## ScB3O6 (space group C2)
r²SCAN results
d_NN(B–O): 1.33 Å
d_NN(Sc–O): 2.08 Å

## Cd5HgS2Se4 (space group P3), silver incorporated on the cadmium sublattice (next to 1 S and 3 Se), on 1 of 15 sublattice sites
r²SCAN+D3(BJ)-ATM results
calculated largest energy gap near the Fermi level: 0.752 eV
calculated occupied-unoccupied gap: 0.000 eV

## Ag2Hg2Te3O12 (space group P21/c)
r²SCAN results
E_f: -0.8 eV atom⁻¹

## Fr3LuF6 (space group I4/m)
r²SCAN results
E above hull: 0.0 meV per atom
crystal density: 6.53 g/cm^3
spin-orbit-corrected formation energy per atom: -3.492 eV atom⁻¹

## YCd2AsO6 (space group R3)
DD-RSH-CAM results
calculated minimum direct band gap: 4.769 eV

## skippenite (Bi2TeSe2)
r²SCAN+rVV10 results
principal component of the electric field gradient at the selenium site: -6.19 ×10²¹ V/m²
η of the EFG at Se: 0.00

## amorphous HfO2–ZrO2–SiO2–Ta2O5 (54 mol% HfO2, 25.4 mol% ZrO2, 14.8 mol% SiO2, 5.8 mol% Ta2O5)
r²SCAN with HSE06's shift results
remark: a learned potential made the glass
calculated Tauc gap: 5.256 eV
index of refraction (n) for 633 nm light: 2.038

## BaTiF6 (10-10)/orthorhombic BiVO4 (010) interface
r²SCAN+rVV10 with HSE06 band edges results
ΔE_v (BaTiF6 relative to BiVO4): -2.65 eV

## Sc5HfN6 (space group C2/m)
TM results
remark: doubtful: it includes the strain energy of another functional's geometry
E_f: -2.1 eV atom⁻¹

## LiAsF6 (lithium hexafluoroarsenate) (space group R-3)
r²SCAN results
square root of the c-axis mean-square displacement (MSD) of Li at 298 K: 0.139 Å
rms vibrational amplitude of lithium in a direction perpendicular to c at 298 K: 0.141 Å
square root of the c-axis mean-square displacement (MSD) of As at 298 K: 0.092 Å
rms vibrational amplitude of arsenic in a direction perpendicular to c at 298 K: 0.099 Å
square root of the c-axis mean-square displacement (MSD) of F at 298 K: 0.128 Å
rms vibrational amplitude of fluorine in a direction perpendicular to c at 298 K: 0.131 Å

## HfNbCS (space group P-3m1)
GGA-PBEsol results
density of electronic states g(E) within roughly 0.4 eV on either side of the Fermi level: 0.335 states/eV per atom
relative energy E_rel (reference: P-6m2 ordering): 3.768 meV per atom

## In5Al2As4Bi3 (space group R3m)
SevenNet-l3i5 (machine-learned potential) results
C44: 12.91 GPa
Voigt-Reuss-Hill Poisson ratio ν_VRH: 0.350
polycrystalline P-wave velocity: 3.233 km/s
polycrystalline transverse sound velocity: 1.554 km/s
θ_D^el: 163.3 K